## cubic Li2CaGe [Fm-3m, No. 225]
DFT-HSE06 results
unit cell volume (16 atoms): 288.0 Å³
volume per atom: 18.00 Å³

## rhombohedral ScNiF6 [R-3, No. 148]
DFT-PBEsol results
remark: doubtful
unit cell volume (hexagonal axes): 304.4 Å³
number of atoms in the cell: 24
volume per atom: 12.68 Å³

## monoclinic TaNb3O10 [Cm, No. 8]
DFT-r2SCAN results
unit cell volume (28 atoms): 386.6 Å³

## nitratine (nitrate of soda)
SevenNet-0 (machine-learned potential) results
unit cell volume (hexagonal axes, Z = 6): 391.2 Å³

## trigonal SnHg2STe2 [P3m1, No. 156]
DFT-PBEsol results
unit cell volume: 189.7 Å³
number of atoms in the cell: 6

## RbUO3Cl [P21/m]
DFT-r2SCAN results
unit cell volume: 254.9 Å³
number of formula units Z: 2

## monoclinic HfZrSnGeO8 [Pm, No. 6]
DFT-PBE results
unit cell volume: 145.4 Å³
number of formula units Z: 1

## alpha-divanadium pentoxide [Pmmn, No. 59]
PET-OMat-S+D3(BJ) (machine-learned potential) results
unit cell volume (14 atoms): 181.4 Å³